DFT results

| compound | space group | case | theory | electron-phonon resistivity at 77 K in the Ziman approximation [micro-ohm cm] |
|---|---|---|---|---|
| BeHfSi | No. 194 | spin-orbit: if heavy | the Boltzmann equation for a metal (r2SCAN, scaled by Ziman's formula, with PBEsol's spin-orbit correction) | 2.47 |